DFT results

## BaSrGa2Ge2 in P63/mmc
DFT (r2SCAN) results
reflectance (λ = 450 nm): 39 %
reflectance (λ = 550 nm): 44 %
reflectance (λ = 633 nm): 41 %
reflectance (λ = 650 nm): 40 %

## zirconium nickel hydride Zr₄Ni₂H₉ in P1̄
DFT (r2SCAN) results
reflectance (λ = 450 nm): 43 %
reflectance (λ = 550 nm): 47 %
reflectance (λ = 633 nm): 49 %
reflectance (λ = 650 nm): 49 %

## Nb-Pd-Cu compound Nb₂Pd₉Cu in P4/mmm
DFT (r2SCAN) results
reflectance (λ = 450 nm): 61 %
reflectance (λ = 550 nm): 63 %
reflectance (λ = 633 nm): 66 %
reflectance (λ = 650 nm): 66 %

## Ru-Zn compound RuZn₂ in I4₁/amd
DFT (r2SCAN) results
reflectance (λ = 450 nm): 50 %
reflectance (λ = 550 nm): 46 %
reflectance (λ = 633 nm): 46 %
reflectance (λ = 650 nm): 46 %

## Sr-Ga-Sn compound Sr₂Ga₂Sn₃ in C2/m
DFT (r2SCAN) results
reflectance (λ = 450 nm): 61 %
reflectance (λ = 550 nm): 57 %
reflectance (λ = 633 nm): 58 %
reflectance (λ = 650 nm): 58 %

## scandium molybdenum boride ScMoB₄ in Immm
DFT (r2SCAN) results
reflectance (λ = 450 nm): 46 %
reflectance (λ = 550 nm): 52 %
reflectance (λ = 633 nm): 51 %
reflectance (λ = 650 nm): 51 %

## Ag7Al3 in C2/m
DFT (r2SCAN) results
reflectance (λ = 450 nm): 67 %
reflectance (λ = 550 nm): 66 %
reflectance (λ = 633 nm): 70 %
reflectance (λ = 650 nm): 71 %

## Rh-Pt-Sn compound Rh₂PtSn₂ in Cmc2₁
DFT (r2SCAN) results
reflectance (λ = 450 nm): 48 %
reflectance (λ = 550 nm): 50 %
reflectance (λ = 633 nm): 54 %
reflectance (λ = 650 nm): 54 %